Task: estimate the r2SCAN result for Mg14ZrAl (P-6m2).
Answer: plasma frequency 4.12 eV, rms Fermi velocity 6.37 ×10⁵ m/s, resistivity times mean free path 20.1 ×10⁻¹⁶ Ω m², lowest plasma frequency 2.91 eV, highest plasma frequency 4.60 eV and resistivity times mean free path along best axis 16.7 ×10⁻¹⁶ Ω m²

Task: estimate the r2SCAN result for Ti$_4$NiC$_2$ (No. 63).
Answer: plasma frequency 3.15 eV, rms Fermi velocity 3.19 ×10⁵ m/s, resistivity times mean free path 16.4 ×10⁻¹⁶ Ω m², lowest plasma frequency 1.54 eV, highest plasma frequency 4.67 eV and resistivity times mean free path along best axis 7.88 ×10⁻¹⁶ Ω m²

Task: estimate the r2SCAN result for Sc$_2$Zn$_6$Si$_3$ (No. 189).
Answer: plasma frequency 2.22 eV, rms Fermi velocity 3.91 ×10⁵ m/s, resistivity times mean free path 41.7 ×10⁻¹⁶ Ω m², lowest plasma frequency 2.07 eV, highest plasma frequency 2.48 eV and resistivity times mean free path along best axis 34.5 ×10⁻¹⁶ Ω m²

Task: estimate the r2SCAN result for Y$_2$Au$_3$Al$_4$Si (No. 115).
Answer: plasma frequency 4.75 eV, rms Fermi velocity 6.92 ×10⁵ m/s, resistivity times mean free path 16.0 ×10⁻¹⁶ Ω m², lowest plasma frequency 3.32 eV, highest plasma frequency 5.32 eV and resistivity times mean free path along best axis 13.2 ×10⁻¹⁶ Ω m²

Q: What does r2SCAN give for ThNiAs (No. 109)?
A: The plasma frequency is 2.72 eV, the rms Fermi velocity is 2.85 ×10⁵ m/s, the resistivity times mean free path is 20.1 ×10⁻¹⁶ Ω m², the lowest plasma frequency is 2.01 eV, the highest plasma frequency is 3.01 eV and the resistivity times mean free path along best axis is 16.5 ×10⁻¹⁶ Ω m².

Task: estimate the r2SCAN result for LaYPdZn (No. 38).
Answer: plasma frequency 3.50 eV, rms Fermi velocity 3.46 ×10⁵ m/s, resistivity times mean free path 15.0 ×10⁻¹⁶ Ω m², lowest plasma frequency 3.07 eV, highest plasma frequency 4.14 eV and resistivity times mean free path along best axis 11.5 ×10⁻¹⁶ Ω m²

Task: estimate the r2SCAN result for TiRhGe (No. 62).
Answer: plasma frequency 2.86 eV, rms Fermi velocity 2.49 ×10⁵ m/s, resistivity times mean free path 15.5 ×10⁻¹⁶ Ω m², lowest plasma frequency 2.37 eV, highest plasma frequency 3.22 eV and resistivity times mean free path along best axis 12.6 ×10⁻¹⁶ Ω m²

Task: estimate the r2SCAN+rVV10 result for YGeBi (No. 63).
Answer: plasma frequency 5.54 eV, rms Fermi velocity 10.1 ×10⁵ m/s, resistivity times mean free path 18.5 ×10⁻¹⁶ Ω m², lowest plasma frequency 2.37 eV, highest plasma frequency 6.84 eV and resistivity times mean free path along best axis 13.8 ×10⁻¹⁶ Ω m²

Q: What does r2SCAN give for LaRhAuGa$_2$ (No. 129)?
A: The plasma frequency is 4.27 eV, the rms Fermi velocity is 4.25 ×10⁵ m/s, the resistivity times mean free path is 12.3 ×10⁻¹⁶ Ω m², the lowest plasma frequency is 3.30 eV, the highest plasma frequency is 4.68 eV and the resistivity times mean free path along best axis is 10.1 ×10⁻¹⁶ Ω m².

Task: estimate the r2SCAN+U result for MnCr$_2$RuO$_8$ (No. 65).
Answer: plasma frequency 1.75 eV, rms Fermi velocity 1.80 ×10⁵ m/s, resistivity times mean free path 33.1 ×10⁻¹⁶ Ω m², lowest plasma frequency 1.03 eV, highest plasma frequency 2.36 eV and resistivity times mean free path along best axis 20.5 ×10⁻¹⁶ Ω m²

Task: estimate the r2SCAN result for Sr2AuAl6Si4 (R-3m).
Answer: plasma frequency 2.35 eV, rms Fermi velocity 6.13 ×10⁵ m/s, resistivity times mean free path 57.3 ×10⁻¹⁶ Ω m², lowest plasma frequency 1.68 eV, highest plasma frequency 2.63 eV and resistivity times mean free path along best axis 46.7 ×10⁻¹⁶ Ω m²

Task: estimate the r2SCAN result for Ca$_2$MgAu$_2$Al$_3$ (No. 8).
Answer: plasma frequency 4.39 eV, rms Fermi velocity 6.46 ×10⁵ m/s, resistivity times mean free path 17.7 ×10⁻¹⁶ Ω m², lowest plasma frequency 3.94 eV, highest plasma frequency 5.00 eV and resistivity times mean free path along best axis 14.7 ×10⁻¹⁶ Ω m²